Calculated properties

We ran r2SCAN + SOC on Ag2HP3O9 (P-1) and found that its valence-band spin-splitting energy is 0.00 meV, its valence-band spin-splitting coefficient α is 0.00 eV Å, its conduction-band spin splitting Δ<sub>c</sub> is 0.00 meV and its spin-splitting parameter α of the conduction band is 0.00 eV Å.

We ran r2SCAN + SOC on KLi<sub>2</sub>I<sub>3</sub> (No. 115) and found that its valence-band spin-splitting energy is 8 meV, its valence-band spin-splitting coefficient α is 0.19 eV Å and its conduction-band spin splitting Δ<sub>c</sub> is 0.00 meV.

We ran r2SCAN + SOC on TaOBrCl2 (C2/m) and found that its valence-band spin-splitting energy is 0.00 meV, its valence-band spin-splitting coefficient α is 0.00 eV Å, its conduction-band spin splitting Δ<sub>c</sub> is 0.00 meV and its spin-splitting parameter α of the conduction band is 0.00 eV Å.

When Sr<sub>3</sub>MgPtO<sub>6</sub> (No. 167) is calculated with r2SCAN + SOC, the valence-band spin-splitting energy is 0.00 meV, the valence-band spin-splitting coefficient α is 0.00 eV Å, the conduction-band spin splitting Δ<sub>c</sub> is 0.00 meV and the spin-splitting parameter α of the conduction band is 0.00 eV Å.

When Ra<sub>2</sub>Ca<sub>2</sub>Bi<sub>2</sub>O (No. 139) is calculated with r2SCAN + SOC, the valence-band spin-splitting energy is 0.00 meV, the valence-band spin-splitting coefficient α is 0.00 eV Å, the conduction-band spin splitting Δ<sub>c</sub> is 0.00 meV and the spin-splitting parameter α of the conduction band is 0.00 eV Å.

When Ag<sub>3</sub>CuO<sub>2</sub> (No. 166) is calculated with r2SCAN + SOC, the valence-band spin-splitting energy is 0.00 meV, the valence-band spin-splitting coefficient α is 0.00 eV Å, the conduction-band spin splitting Δ<sub>c</sub> is 0.00 meV and the spin-splitting parameter α of the conduction band is 0.00 eV Å.

We ran r2SCAN + SOC on Ag<sub>2</sub>UO<sub>2</sub>(SeO<sub>3</sub>)<sub>2</sub> (No. 14) and found that its valence-band spin-splitting energy is 0.00 meV, its valence-band spin-splitting coefficient α is 0.00 eV Å, its conduction-band spin splitting Δ<sub>c</sub> is 0.00 meV and its spin-splitting parameter α of the conduction band is 0.00 eV Å.

When AgHg<sub>2</sub>InBr<sub>4</sub> (No. 1) is calculated with r2SCAN + SOC, the valence-band spin-splitting energy is 12 meV, the valence-band spin-splitting coefficient α is 0.10 eV Å and the conduction-band spin splitting Δ<sub>c</sub> is 60 meV.

We ran r2SCAN + SOC on LiAlSi2O6 (P21/c) and found that its valence-band spin-splitting energy is 0.00 meV, its valence-band spin-splitting coefficient α is 0.00 eV Å, its conduction-band spin splitting Δ<sub>c</sub> is 0.00 meV and its spin-splitting parameter α of the conduction band is 0.00 eV Å.

We ran r2SCAN + SOC on C12H11BrN2O (P-1) and found that its valence-band spin-splitting energy is 0.00 meV, its valence-band spin-splitting coefficient α is 0.00 eV Å, its conduction-band spin splitting Δ<sub>c</sub> is 0.00 meV and its spin-splitting parameter α of the conduction band is 0.00 eV Å.

When Zn<sub>2</sub>Sn<sub>2</sub>SbAs<sub>3</sub> (No. 5) is calculated with r2SCAN + SOC, the valence-band spin-splitting energy is 15 meV, the valence-band spin-splitting coefficient α is 2.5 eV Å, the conduction-band spin splitting Δ<sub>c</sub> is 14 meV and the spin-splitting parameter α of the conduction band is 2.5 eV Å.

When C13H9N3O6S2 (P-1) is calculated with r2SCAN + SOC, the valence-band spin-splitting energy is 0.00 meV, the valence-band spin-splitting coefficient α is 0.00 eV Å, the conduction-band spin splitting Δ<sub>c</sub> is 0.00 meV and the spin-splitting parameter α of the conduction band is 0.00 eV Å.

We ran r2SCAN + SOC on Li<sub>5</sub>PS<sub>4</sub>F<sub>2</sub> (No. 38) and found that its valence-band spin-splitting energy is 0.00 meV and its conduction-band spin splitting Δ<sub>c</sub> is 0.00 meV.

We ran r2SCAN + SOC on Bi<sub>4</sub>O<sub>5</sub>F<sub>2</sub> (No. 2) and found that its valence-band spin-splitting energy is 0.00 meV, its valence-band spin-splitting coefficient α is 0.00 eV Å, its conduction-band spin splitting Δ<sub>c</sub> is 0.00 meV and its spin-splitting parameter α of the conduction band is 0.00 eV Å.

When K<sub>2</sub>Ag<sub>2</sub>ThTe<sub>4</sub> (No. 12) is calculated with r2SCAN + SOC, the valence-band spin-splitting energy is 0.00 meV, the valence-band spin-splitting coefficient α is 0.00 eV Å, the conduction-band spin splitting Δ<sub>c</sub> is 0.00 meV and the spin-splitting parameter α of the conduction band is 0.00 eV Å.

When wurtzite AlN (P63mc) is calculated with r2SCAN + SOC, the valence-band spin-splitting energy is 0.00 meV and the conduction-band spin splitting Δ<sub>c</sub> is 0.00 meV.